{"formula": "K3Co2F7", "sg": "I4/mmm", "xc": "r²SCAN", "magnetic moment [Bohr magnetons per atom]": 0.00}
{"formula": "AgTaO3", "sg": "R3c", "xc": "PBE", "magnetic moment [Bohr magnetons per atom]": 0.00}
{"formula": "Cs3SbF6", "sg": "R3, no. 146", "xc": "r²SCAN", "magnetic moment [Bohr magnetons per atom]": 0.00}
{"formula": "Ca3Ga5", "sg": "Cmcm, no. 63", "xc": "r²SCAN", "magnetic moment [Bohr magnetons per atom]": 0.00}
{"formula": "ordered Sr0.5Ca0.5Si2", "sg": "P-3m1, no. 164", "xc": "r²SCAN", "magnetic moment [Bohr magnetons per atom]": 0.00}
{"formula": "AuSiP", "sg": "R3m, no. 160", "xc": "r²SCAN+rVV10", "magnetic moment [Bohr magnetons per atom]": 0.00}
{"formula": "GaB2P3O12", "sg": "I-4", "xc": "r²SCAN", "magnetic moment [Bohr magnetons per atom]": 0.00}
{"formula": "Ti2Mg", "sg": "P63/mmc, no. 194", "xc": "LDA", "magnetic moment [Bohr magnetons per atom]": 0.00}